At the DFT-r2SCAN level, MoFeP (molybdenum iron phosphide) (space group No. 62) shows an elastic tensor component C44 of 168 GPa, an elastic tensor component C55 of 162 GPa and an elastic tensor component C66 of 171 GPa.
According to DFT-r2SCAN, CsGdP4O12 (space group No. 14) (at 300 K) has a phonon thermal conductivity in the a direction inside one 100 nm grain of 0.91 W m-1 K-1, a κ_L along b in a single 100 nm grain of 1.0 W m-1 K-1 and a c-axis lattice thermal conductivity of a single 100 nm grain of 1.3 W m-1 K-1.
At the DFT-r2SCAN level, Cu6Zn2Ge (copper zinc germanide) (space group No. 2) shows a V_zz at the Zn nucleus of 1.43 ×10²¹ V/m², a quadrupole asymmetry parameter for zinc of 0.93, a magnitude of the Zn quadrupole coupling constant of 4.21 MHz, a highest pure quadrupole resonance frequency of zinc of 1.12 MHz, a V_zz at the Ge nucleus of 2.67 ×10²¹ V/m² and a quadrupole asymmetry parameter for germanium of 0.14.
According to r²SCAN + spin-orbit coupling, conduction-band electrons in Cs2Ni3S4 (cesium nickel sulfide) (space group No. 194) (remark: The undoped crystal's own electrons and holes change the coefficient by 10 μV/K or more up to 10¹⁸ per cm³ at 900 K, and the second set's often at heavier doping and lower temperature too. Those values hang on the gap, and on giving electrons and holes the same relaxation time. r2SCAN usually makes a gap too narrow) has a Seebeck coefficient S at T = 600 K and doping concentration 1e+18 cm⁻³ of -752 uV/K, a Seebeck coefficient S at T = 600 K and doping concentration 1e+19 cm⁻³ of -554 uV/K, a Seebeck coefficient S at T = 600 K and doping concentration 1e+20 cm⁻³ of -356 uV/K and a Seebeck coefficient S at T = 600 K and doping concentration 1e+21 cm⁻³ of -158 uV/K.
At the DFT-r2SCAN level, the Mg-Ru-Ga compound Mg2RuGa3 (space group No. 63) shows a density of states at the Fermi level of 0.47 per eV per atom.
At the DFT-HSE06 level, Ra2MnPuO6 (radium manganese plutonium oxide) (space group No. 69) shows a maximum absolute site-projected moment within Mn spheres of 3.31 μ_B, a maximum absolute site-projected moment within Pu spheres of 2.81 μ_B and a maximum absolute site-projected moment within O spheres of 0.13 μ_B.
At the v2-sregTM level, TiPt2Se4Te2 (space group No. 164) (+2% uniaxial strain along [11-20], other dimensions held) shows a D(E) averaged from about 0.2 eV below to about 0.2 eV above E_F of 0.345 states/eV per atom, a spin polarisation of the electronic states near the Fermi level of 54.52 % and a maximum site-projected spin moment of 0.238 μ_B.
At the HISS level, the Rh-Ni-Ru-Al compound Rh3Ni3Ru2Al8 (space group No. 123) (-0.5% biaxial strain in the (001) plane) shows a calculated band gap of 0.00 eV.
At the DFT-HSE06 level, C26H32N8O6S2 (space group No. 2) shows a calculated direct gap E_g^dir of 3.63 eV and a calculated E_g (with SOC) of 3.63 eV.
According to DFT-r2SCAN, the V-Mo-Ru compound V4Mo3Ru (space group No. 123) has a calculated band gap of 0.00 eV.
At the vdW-DF-cx level, the V-Ru-Zn compound VRu2Zn (space group No. 123) (-1.5% uniaxial strain along [110]) shows a D(E) averaged from about 0.2 eV below to about 0.2 eV above E_F of 0.672 states/eV per atom, a mean magnitude of the group velocity on the Fermi surface of 3.587 10⁵ m/s, a ΔE vs. the undeformed cell of 2.699 meV atom⁻¹ and a uniaxial stress (tension positive) of -4.162 GPa.
At the DFT (LDA) level, HgRhF6 (mercury rhodium fluoride) (space group No. 148) shows a total magnetic moment per atom of 0.12 Bohr magnetons per atom.
At the r²SCAN+rVV10 level, C5H15Cl2NPW (space group No. 2) shows a V_zz at the P nucleus of -6.47 ×10²¹ V/m² and a quadrupole asymmetry parameter for phosphorus of 0.22.
According to r²SCAN+rVV10, MgIn2SnO6 (magnesium indium tin oxide) (space group No. 33) has a mean atomic volume of 12.4 A^3/atom.
At the vdW-DF2 level, the (100) face of ordered YSc1.5Ga0.5N3 (space group No. 12) (6.9 Å film) shows a CBM depth below vacuum of 2.59 eV.
According to DFT-r2SCAN, a neutral Hf vacancy defect (Vac_Hf) in Hf6C4As (space group No. 63) (site 4c at 0 0.15 0.25, Hf-rich) has an energy of formation with atoms fixed at their unrelaxed positions of 4.06 eV.
According to DFT-r2SCAN, Zr6CO (space group No. 163) has a small-sphere absorption in water over the 400–700 nm range of 16 μm²/μm³ and a small-sphere absorption in water over the 700–1350 nm range of 5.2 μm²/μm³.
At the DFT-HSE06 level, B4Al3Sb4As3 (space group No. 44) (remark: doubtful: it includes the strain energy of another functional's geometry) shows a formation energy of 0.16 eV atom⁻¹.
At the r²SCAN+rVV10 level, Tl3Nd2SmSe6 (thallium neodymium samarium selenide) (space group No. 12) shows an effective hole mass along the ab-plane normal of 0.19 m_0, a hole effective mass along [100] of 0.39 m_0 and a b-axis hole mass m_h,b of 0.39 m_0.
According to r²SCAN+rVV10, Rb2PtTeS (space group No. 44) has a distance to the convex hull of 42 meV atom⁻¹, a cohesive energy of 3.65 eV atom⁻¹, a crystallographic density D_x of 5.80 g cm⁻³ and a formation energy per atom including spin-orbit coupling of -0.964 eV atom⁻¹.
According to DFT-r2SCAN, the Pd-Mn-Al compound Pd2MnAl (space group No. 123) has a wavelength of the reflectance dip of 600 nm and a dip reflectance of 46 %.
According to r²SCAN with HSE06 band edges, substitutional N on the O site (N_O) in Na3OCl (space group No. 221) (in the growth that favours it most) has a formation energy at the VBM for charge state 0 of 2.35 eV and a formation energy at the VBM for charge state -1 of 5.31 eV.
According to r²SCAN+rVV10, C10H13NO5Rh (space group No. 2) has a distance to the convex hull of 171 meV atom⁻¹, a cohesive energy of 4.82 eV atom⁻¹ and a crystallographic density D_x of 2.08 g cm⁻³.
According to rMS-RPBEl, RbRuO3 (rubidium ruthenium oxide) (space group No. 166) has a D(E) averaged from about 0.4 eV below to about 0.4 eV above E_F of 0.363 states/eV per atom.